Calculated properties

[r2SCAN] CaLa2Gd2MgSi2O12 in I41/acd: volume of the conventional unit cell = 2197 Å³, number of formula units Z = 8
[MACE-MPA-0 (machine-learned potential)] MoW₄V₃Zr₂ in #35: unit cell volume = 328.9 Å³, number of formula units Z = 2
[optB88-vdW] Ta₂Si₄C₃Ge₃ in #156: unit cell volume = 177.4 Å³, number of formula units Z = 1
[HSE06] Zn₃O₉S₂ in #63: unit cell volume (56 atoms) = 705.0 Å³
[r2SCAN+D3(BJ)-ATM] TiHf₂N in #71: unit cell volume = 128.8 Å³, number of formula units Z = 2
[PBEsol+D3(BJ)] Cd₂AsCl in #156 (remark: doubtful: it relaxed to a cell whose proportions differ from the given one's by over 8%): volume of the conventional unit cell = 108.0 Å³, number of atoms in the cell = 4
[r2SCAN+rVV10] NaSnSbBr6 in P42nm: unit cell volume (Z = 2) = 602.6 Å³
[PBEsol] WNbO₄ in #65: unit cell volume = 135.7 Å³, number of atoms in the cell = 12
[r2SCAN+D4] S₂O₂Cl₆ in #2: unit-cell volume = 251.9 Å³, number of formula units Z = 1
[TM] Ir₃Hf in #221: cell volume V = 60.43 Å³, number of formula units Z = 1
[RPBE] ordered CdS₀.₇₅Se₀.₂₅ in #156: unit cell volume (8 atoms) = 222.8 Å³
[r2SCAN] Pd₂Zr in #139: unit cell volume (6 atoms) = 103.0 Å³, volume per atom = 17.17 Å³
[CHGNet 0.3.0 (machine-learned potential)] BaCaOSe in P4/mmm: unit-cell volume = 101.6 Å³, number of atoms in the cell = 4
[LDA] HgP₂ in #33: cell volume = 263.9 Å³, number of formula units Z = 4
[revPBE] hcp Hf in P63/mmc: volume of the conventional unit cell = 46.03 Å³, number of atoms in the cell = 2, volume per atom = 23.01 Å³
[PBE] In2PN in P3m1: cell volume (4 atoms) = 83.93 Å³
[PBEsol] rock-salt ZrC in Fm-3m: unit cell volume = 101.9 Å³, number of atoms in the cell = 8, volume per atom = 12.74 Å³
[PBEsol] Co₃CdO₄ in #166 (remark: not the ground state): unit cell volume (hexagonal axes) = 239.1 Å³, number of atoms in the cell = 24, volume per atom = 9.962 Å³
[LDA] Cs2KNaOI2 in Immm: unit cell volume = 483.0 Å³, number of atoms in the cell = 14, volume per atom = 34.50 Å³
[PBEsol] BiNiRbF₆ in #143: conventional cell volume = 160.2 Å³, number of atoms in the cell = 9, volume per atom = 17.80 Å³
[HSE06] Ge₅SnS₄Se₂ in #164: volume of the conventional unit cell (12 atoms) = 253.6 Å³
[PET-OMat-S (machine-learned potential)] CuNi₂Ru₃ in #5: conventional cell volume = 150.7 Å³, number of atoms in the cell = 12, volume per atom = 12.56 Å³
[HSE06] Sn2Ge2PAs3 in C2: unit-cell volume = 392.3 Å³, number of atoms in the cell = 16
[rev-vdW-DF2] MgGeO₂ in #129: cell volume V = 123.5 Å³, number of atoms in the cell = 8